| crystal | space group | theory | result |
|---|---|---|---|
| Sr2GdCu2RuO8 | P4/mbm | r2SCAN+U | EFG V_zz (Sr) 1.44 ×10²¹ V/m²; (V_xx − V_yy)/V_zz at the Sr site 0.44; modulus of the strontium nuclear quadrupole coupling e²Qq/h 10.6 MHz; frequency of the uppermost Sr NQR line 1.74 MHz; EFG V_zz (Gd) -7.29 ×10²¹ V/m²; (V_xx − V_yy)/V_zz at the Gd site 0.20 |
| Pd4Ni | #139 | DFT (r2SCAN) | EFG V_zz (Ni) 1.48 ×10²¹ V/m²; (V_xx − V_yy)/V_zz at the Ni site 0.00; modulus of the nickel nuclear quadrupole coupling e²Qq/h 5.81 MHz; frequency of the uppermost Ni NQR line 2.90 MHz |
| Al3ZrSc12 | #123 | DFT (r2SCAN) | EFG V_zz (Zr) 0.72 ×10²¹ V/m²; (V_xx − V_yy)/V_zz at the Zr site 0.00; modulus of the zirconium nuclear quadrupole coupling e²Qq/h 3.05 MHz; frequency of the uppermost Zr NQR line 0.915 MHz |
| Cu2Y2B2CN | #99 | DFT (r2SCAN) | EFG V_zz (Cu) -1.49 ×10²¹ V/m²; (V_xx − V_yy)/V_zz at the Cu site 0.79; modulus of the copper nuclear quadrupole coupling e²Qq/h 7.91 MHz; frequency of the uppermost Cu NQR line 4.34 MHz; EFG V_zz (C) -3.13 ×10²¹ V/m²; (V_xx − V_yy)/V_zz at the C site 0.00 |
| CsAgHfBr6 | P-31c | r2SCAN+rVV10 | EFG V_zz (Hf) -1.71 ×10²¹ V/m²; (V_xx − V_yy)/V_zz at the Hf site 0.00; modulus of the hafnium nuclear quadrupole coupling e²Qq/h 139 MHz; frequency of the uppermost Hf NQR line 29.8 MHz; EFG V_zz (Br) 13.7 ×10²¹ V/m²; (V_xx − V_yy)/V_zz at the Br site 0.66 |
| ZnVO5P | #15 | r2SCAN+U | EFG V_zz (Zn) -12.7 ×10²¹ V/m²; (V_xx − V_yy)/V_zz at the Zn site 0.24; modulus of the zinc nuclear quadrupole coupling e²Qq/h 37.4 MHz; frequency of the uppermost Zn NQR line 11.1 MHz; EFG V_zz (V) 9.02 ×10²¹ V/m²; (V_xx − V_yy)/V_zz at the V site 0.41 |
| Bi3AsSe3 | #11 | r2SCAN+rVV10 | EFG V_zz (As) -3.84 ×10²¹ V/m²; (V_xx − V_yy)/V_zz at the As site 0.19; modulus of the arsenic nuclear quadrupole coupling e²Qq/h 28.9 MHz; frequency of the uppermost As NQR line 14.5 MHz |
| C19H13BrO | #2 | r2SCAN+rVV10 | EFG V_zz (O) -17.4 ×10²¹ V/m²; (V_xx − V_yy)/V_zz at the O site 0.16; modulus of the oxygen nuclear quadrupole coupling e²Qq/h 10.8 MHz; frequency of the uppermost O NQR line 3.21 MHz; EFG V_zz (Br) 73.1 ×10²¹ V/m²; (V_xx − V_yy)/V_zz at the Br site 0.11 |